First-principles data

We ran r2SCAN meta-GGA on RuCoLa6 (R-3, No. 148) and found that its modulus of the cobalt nuclear quadrupole coupling e²Qq/h is 4.96 MHz, its highest Co NQR frequency is 1.06 MHz, its V_zz at the Ru nucleus is 0.42 ×10²¹ V/m², its EFG asymmetry parameter η at the Ru site is 0.00, its modulus of the ruthenium nuclear quadrupole coupling e²Qq/h is 4.65 MHz and its highest Ru NQR frequency is 1.39 MHz. When Pd6Mg8Sc (R-3, No. 148) is calculated with r2SCAN meta-GGA, the modulus of the palladium nuclear quadrupole coupling e²Qq/h is 90.6 MHz and the highest Pd NQR frequency is 27.2 MHz. We ran r2SCAN meta-GGA on Pd8VTi2 (C2/m, No. 12) and found that its modulus of the vanadium nuclear quadrupole coupling e²Qq/h is 0.820 MHz and its highest V NQR frequency is 0.164 MHz. When AlCoZr4 (I422, No. 97) is calculated with r2SCAN meta-GGA, the modulus of the cobalt nuclear quadrupole coupling e²Qq/h is 2.92 MHz, the highest Co NQR frequency is 0.626 MHz, the V_zz at the Al nucleus is 1.17 ×10²¹ V/m², the EFG asymmetry parameter η at the Al site is 0.00, the modulus of the aluminum nuclear quadrupole coupling e²Qq/h is 4.15 MHz and the highest Al NQR frequency is 1.25 MHz. When Ir5TiMg2Si2 (P4/mbm, No. 127) is calculated with r2SCAN meta-GGA, the modulus of the titanium nuclear quadrupole coupling e²Qq/h is 14.9 MHz, the highest Ti NQR frequency is 3.19 MHz and the V_zz at the Si nucleus is -2.05 ×10²¹ V/m². We ran r2SCAN+rVV10 on TiAu2Rb2S4 (P42/mcm, No. 132) and found that its modulus of the titanium nuclear quadrupole coupling e²Qq/h is 6.19 MHz, its highest Ti NQR frequency is 1.33 MHz, its V_zz at the S nucleus is 7.60 ×10²¹ V/m², its EFG asymmetry parameter η at the S site is 0.59, its modulus of the sulfur nuclear quadrupole coupling e²Qq/h is 12.7 MHz and its highest S NQR frequency is 6.74 MHz. We ran r2SCAN+rVV10 on C12H2F8N2 (P21/c, No. 14) and found that its modulus of the nitrogen nuclear quadrupole coupling e²Qq/h is 5.53 MHz and its highest N NQR frequency is 4.42 MHz. We ran r2SCAN meta-GGA on AlNiSc4 (F-43m, No. 216) and found that its modulus of the aluminum nuclear quadrupole coupling e²Qq/h is 4.18 MHz and its highest Al NQR frequency is 1.25 MHz. We ran r2SCAN meta-GGA on ZrNiAuAl (P63mc) and found that its modulus of the nickel nuclear quadrupole coupling e²Qq/h is 3.38 MHz, its highest Ni NQR frequency is 1.69 MHz, its V_zz at the Al nucleus is 3.89 ×10²¹ V/m², its EFG asymmetry parameter η at the Al site is 0.00, its modulus of the aluminum nuclear quadrupole coupling e²Qq/h is 13.8 MHz and its highest Al NQR frequency is 4.14 MHz. We ran r2SCAN meta-GGA on SrAg2AlSi (Imm2) and found that its modulus of the aluminum nuclear quadrupole coupling e²Qq/h is 5.07 MHz, its highest Al NQR frequency is 1.40 MHz, its V_zz at the Si nucleus is 1.25 ×10²¹ V/m² and its EFG asymmetry parameter η at the Si site is 0.43. When In2HfSc9 (P4/mmm, No. 123) is calculated with r2SCAN meta-GGA, the modulus of the indium nuclear quadrupole coupling e²Qq/h is 64.6 MHz and the highest In NQR frequency is 10.8 MHz. We ran r2SCAN meta-GGA on Ga4AuPd (P4/mmm, No. 123) and found that its modulus of the gallium nuclear quadrupole coupling e²Qq/h is 8.82 MHz and its highest Ga NQR frequency is 5.04 MHz. We ran r2SCAN+rVV10 on K3CsS2 (P-4m2, No. 115) and found that its modulus of the sulfur nuclear quadrupole coupling e²Qq/h is 3.00 MHz and its highest S NQR frequency is 1.73 MHz. When Zn2HgK2H6 (P-1, No. 2) is calculated with r2SCAN meta-GGA, the modulus of the zinc nuclear quadrupole coupling e²Qq/h is 33.8 MHz and the highest Zn NQR frequency is 9.27 MHz. We ran r2SCAN meta-GGA on Sr4N2S (Cmcm) and found that its modulus of the sulfur nuclear quadrupole coupling e²Qq/h is 4.47 MHz and its highest S NQR frequency is 2.40 MHz. When ZrS2 (zirconium disulfide) (R-3m, No. 166) is calculated with r2SCAN+rVV10, the modulus of the sulfur nuclear quadrupole coupling e²Qq/h is 0.358 MHz and the highest S NQR frequency is 0.179 MHz. When MoTi2Hf (P4/mmm, No. 123) is calculated with r2SCAN meta-GGA, the modulus of the titanium nuclear quadrupole coupling e²Qq/h is 10.1 MHz, the highest Ti NQR frequency is 2.17 MHz, the V_zz at the Mo nucleus is 6.76 ×10²¹ V/m², the EFG asymmetry parameter η at the Mo site is 0.00, the modulus of the molybdenum nuclear quadrupole coupling e²Qq/h is 3.60 MHz and the highest Mo NQR frequency is 1.08 MHz. When Ti3BBi (Cmcm, No. 63) is calculated with r2SCAN meta-GGA, the modulus of the bismuth nuclear quadrupole coupling e²Qq/h is 247 MHz and the highest Bi NQR frequency is 38.4 MHz. We ran r2SCAN meta-GGA on Ir2Ni2Cr (Immm, No. 71) and found that its modulus of the nickel nuclear quadrupole coupling e²Qq/h is 9.27 MHz and its highest Ni NQR frequency is 4.68 MHz. When ZnNa2S2 (Ibam, No. 72) is calculated with r2SCAN meta-GGA, the modulus of the zinc nuclear quadrupole coupling e²Qq/h is 3.36 MHz, the highest Zn NQR frequency is 0.983 MHz, the V_zz at the S nucleus is -6.14 ×10²¹ V/m², the EFG asymmetry parameter η at the S site is 0.26, the modulus of the sulfur nuclear quadrupole coupling e²Qq/h is 10.3 MHz and the highest S NQR frequency is 5.21 MHz. When Ta2CrO5N (Pc, No. 7) is calculated with r2SCAN+U, the modulus of the nitrogen nuclear quadrupole coupling e²Qq/h is 1.44 MHz and the highest N NQR frequency is 1.24 MHz. We ran r2SCAN meta-GGA on Rb2BiMoO4(PO4) (Ibca) and found that its modulus of the bismuth nuclear quadrupole coupling e²Qq/h is 54.8 MHz, its highest Bi NQR frequency is 8.65 MHz, its V_zz at the Mo nucleus is 2.46 ×10²¹ V/m², its EFG asymmetry parameter η at the Mo site is 0.65, its modulus of the molybdenum nuclear quadrupole coupling e²Qq/h is 1.31 MHz and its highest Mo NQR frequency is 0.367 MHz. We ran r2SCAN meta-GGA on TaCaBaN3 (Cmcm, No. 63) and found that its modulus of the calcium nuclear quadrupole coupling e²Qq/h is 1.95 MHz, its highest Ca NQR frequency is 0.373 MHz, its V_zz at the Ta nucleus is 16.9 ×10²¹ V/m², its EFG asymmetry parameter η at the Ta site is 0.11, its modulus of the tantalum nuclear quadrupole coupling e²Qq/h is 1297 MHz and its highest Ta NQR frequency is 278 MHz. When InNbTa4 (C2/m, No. 12) is calculated with r2SCAN meta-GGA, the modulus of the indium nuclear quadrupole coupling e²Qq/h is 65.6 MHz and the highest In NQR frequency is 10.9 MHz. We ran r2SCAN meta-GGA on NaPuBe2H8 (P-3) and found that its modulus of the beryllium nuclear quadrupole coupling e²Qq/h is 0.426 MHz and its highest Be NQR frequency is 0.213 MHz. We ran r2SCAN meta-GGA on Ag2MgSc2 (P4/mbm, No. 127) and found that its modulus of the magnesium nuclear quadrupole coupling e²Qq/h is 7.72 MHz, its highest Mg NQR frequency is 2.32 MHz, its V_zz at the Ag nucleus is 7.57 ×10²¹ V/m² and its EFG asymmetry parameter η at the Ag site is 0.70. When RhMnV2 (P4/mmm, No. 123) is calculated with r2SCAN meta-GGA, the modulus of the manganese nuclear quadrupole coupling e²Qq/h is 4.67 MHz, the highest Mn NQR frequency is 1.40 MHz, the V_zz at the Rh nucleus is 0.15 ×10²¹ V/m² and the EFG asymmetry parameter η at the Rh site is 0.00. When ZnCaF4 (I41/amd, No. 141) is calculated with r2SCAN meta-GGA, the modulus of the zinc nuclear quadrupole coupling e²Qq/h is 17.6 MHz, the highest Zn NQR frequency is 5.27 MHz, the V_zz at the F nucleus is 6.76 ×10²¹ V/m² and the EFG asymmetry parameter η at the F site is 0.33. When MgCrVP2O8F2 (P-1, No. 2) is calculated with r2SCAN+U, the modulus of the chromium nuclear quadrupole coupling e²Qq/h is 17.6 MHz, the highest Cr NQR frequency is 8.83 MHz, the V_zz at the V nucleus is -3.53 ×10²¹ V/m², the EFG asymmetry parameter η at the V site is 0.87, the modulus of the vanadium nuclear quadrupole coupling e²Qq/h is 4.44 MHz and the highest V NQR frequency is 0.874 MHz. We ran r2SCAN meta-GGA on FeSrOS (P21/m, No. 11) and found that its modulus of the sulfur nuclear quadrupole coupling e²Qq/h is 7.36 MHz and its highest S NQR frequency is 3.75 MHz. When MgGeSiO5 (C2/c, No. 15) is calculated with r2SCAN meta-GGA, the modulus of the germanium nuclear quadrupole coupling e²Qq/h is 49.4 MHz, the highest Ge NQR frequency is 7.99 MHz, the V_zz at the Si nucleus is 1.44 ×10²¹ V/m² and the EFG asymmetry parameter η at the Si site is 0.36. When MnPuGe (P63/mmc, No. 194) is calculated with r2SCAN meta-GGA, the modulus of the germanium nuclear quadrupole coupling e²Qq/h is 27.9 MHz and the highest Ge NQR frequency is 4.65 MHz.